Calculated properties

r²SCAN gives MgAl2O4 spinel (Fd-3m) a temperature derivative of the conduction band minimum energy at room temperature without thermal expansion of -0.22 meV/K, a ZPR_c at fixed lattice constants of -241 meV and a conduction band edge shift at room temperature (fixed lattice) of -270 meV.
r²SCAN predicts that scheelite-type calcium molybdate has a temperature coefficient of the valence band edge at room temperature (fixed lattice) of 0.46 meV/K, a zero-point shift ΔE_VBM without lattice expansion of 305 meV and a phonon-induced shift of the valence band top at room temperature in a fixed cell of 379 meV.
r²SCAN gives lithiowodginite (LiTa3O8) a temperature derivative of the conduction band minimum energy at room temperature without thermal expansion of -0.12 meV/K, a ZPR_c at fixed lattice constants of -216 meV and a conduction band edge shift at room temperature (fixed lattice) of -231 meV.
r²SCAN predicts that Ba2TiO4 (P21/c) has a temperature coefficient of the valence band edge at room temperature (fixed lattice) of 0.64 meV/K, a zero-point shift ΔE_VBM without lattice expansion of 278 meV and a phonon-induced shift of the valence band top at room temperature in a fixed cell of 399 meV.
r²SCAN gives InSe3 (P1) a temperature derivative of the conduction band minimum energy at room temperature without thermal expansion of -0.36 meV/K, a ZPR_c at fixed lattice constants of -38 meV and a conduction band edge shift at room temperature (fixed lattice) of -124 meV.
r²SCAN predicts that beta-gallium(III) oxide has a temperature coefficient of the valence band edge at room temperature (fixed lattice) of 0.42 meV/K, a zero-point shift ΔE_VBM without lattice expansion of 336 meV and a phonon-induced shift of the valence band top at room temperature in a fixed cell of 401 meV.
r²SCAN gives Ge(TeO3)2 (P21/c) a temperature coefficient of the valence band edge at room temperature (fixed lattice) of 0.46 meV/K, a zero-point shift ΔE_VBM without lattice expansion of 242 meV and a phonon-induced shift of the valence band top at room temperature in a fixed cell of 322 meV.
r²SCAN predicts that boron subphosphide (R-3m) has a temperature coefficient of the valence band edge at room temperature (fixed lattice) of 0.09 meV/K, a zero-point shift ΔE_VBM without lattice expansion of 79 meV and a phonon-induced shift of the valence band top at room temperature in a fixed cell of 89 meV.
r²SCAN predicts that tricalcium aluminate (I4/mmm) has a temperature coefficient of the valence band edge at room temperature (fixed lattice) of 0.13 meV/K, a zero-point shift ΔE_VBM without lattice expansion of 272 meV and a phonon-induced shift of the valence band top at room temperature in a fixed cell of 282 meV.